Calculated properties

compound, space group, theory, result
TaVN2, P-6m2, DFT-r2SCAN, volume of the unit cell 39.06 Å³; number of formula units Z 1; volume per atom 9.765 Å³
titanium molybdenum sulfide (TiMo6S8), "R-3, No. 148", DFT-PBEsol, unit cell volume (hexagonal axes) 748.3 Å³; number of formula units Z 3; volume per atom 16.63 Å³
Hf3C2As2, "R-3m, No. 166", DFT-PBEsol, "cell volume (hexagonal axes, Z = 3) 312.9 Å³"
cesium silver indium antimonide (CsAg2InSb2), "P-3m1, No. 164", r2SCAN+rVV10, volume of the conventional unit cell (6 atoms) 177.5 Å³